First-principles data

Task: estimate the HSE06 result for n-type conduction in Sm₄N₂S₃ (#12).
Answer: 600 K Seebeck coefficient when doped to 1e+18 carriers per cubic centimeter -638 uV/K, 600 K Seebeck coefficient when doped to 1e+19 carriers per cubic centimeter -440 uV/K, 600 K Seebeck coefficient when doped to 1e+20 carriers per cubic centimeter -242 uV/K and 600 K Seebeck coefficient when doped to 1e+21 carriers per cubic centimeter -56 uV/K

Task: estimate the r²SCAN+rVV10 result for 1L ZrSe₂/TaS₂.
Answer: energy per unit area to separate the interface into unrelaxed slabs 0.267 J m⁻², vertical distance between the monolayer and the surface 3.31 Å, WF of the contact 6.13 eV and sheet-induced vacuum level shift -0.179 eV

Q: What does HSE06 give for K₂MnW₃O₁₂ (#166)?
A: The calculated Eg^dir is 3.07 eV and the calculated band gap with SOC is 2.78 eV.

Q: What does r²SCAN with HSE06 band edges give for the 4H-SiC(0001̄)–TiFe interface (remark: this method failed its lab check)?
A: The barrier height ΦBn is 1.79 eV and the barrier height ΦBp is 1.35 eV.